| Crystal | Space group | Method | Result |
|---|---|---|---|
| Cu4O3 | #141 | r²SCAN | volume of the conventional unit cell (Z = 4) 331.2 Å³; volume per atom 11.83 Å³ |
| Au3Ag4In5 | #8 | r²SCAN | cell volume V (24 atoms) 488.5 Å³ |
| HfGeO4 | #119 | r²SCAN | volume of the unit cell 146.2 Å³; number of formula units Z 2; volume per atom 12.18 Å³ |
| IrAl3 | #25 | PET-OMAD-S (machine-learned potential) | volume of the conventional unit cell (Z = 1) 57.32 Å³ |
| Cu2Si3O7 | #36 | r²SCAN+U+rVV10 | cell volume 709.9 Å³; number of atoms in the cell 48; volume per atom 14.79 Å³ |
| Ba2Pd2As | C2/m | r²SCAN+rVV10 | unit cell volume (Z = 4) 565.4 Å³; volume per atom 28.27 Å³ |
| Ba2Bi2O2TeS2 | #12 | PBEsol | unit cell volume 474.1 Å³; number of formula units Z 2 |
| SrZn2BeO4 | I-42m | r²SCAN | unit cell volume (16 atoms) 179.2 Å³ |
| ZrSn2Te6 | #148 | HSE06+D3(BJ) | unit cell volume (hexagonal axes) 799.2 Å³; number of formula units Z 3; volume per atom 29.60 Å³ |
| CaCdOSe | P63mc | PBEsol | cell volume V 163.9 Å³; number of formula units Z 2; volume per atom 20.49 Å³ |
| MgHg4Se2Te3 | I-4m2 | PET-MAD-S 1.6 (machine-learned potential) | conventional cell volume 656.5 Å³; number of formula units Z 2 |
| ordered GeTe0.75Se0.25 | #160 | PBEsol | volume of the conventional unit cell (hexagonal axes) 608.1 Å³; number of atoms in the cell 24 |
| zincblende LiI | - | PBEsol | conventional cell volume (8 atoms) 254.2 Å³ |
| Pt2InF8 | #12 | PET-OMat-S (machine-learned potential) | conventional cell volume (22 atoms) 359.1 Å³ |
| ordered AgInTe1.5Se0.5 | #7 | r²SCAN | cell volume (16 atoms) 520.3 Å³ |
| Nb7C6 | #148 | r²SCAN | unit cell volume (hexagonal axes) 472.3 Å³; number of atoms in the cell 39 |